DFT results

Fe<sub>2</sub>(SO<sub>4</sub>)<sub>2</sub>(OH)<sub>2</sub>·7H<sub>2</sub>O (P1) was studied in r²SCAN+U+rVV10, where its bulk modulus equals 32 GPa.

W<sub>2</sub>Ba<sub>5</sub>N<sub>7</sub> (P-1) was studied in DFT (r2SCAN), where its bulk modulus equals 61 GPa.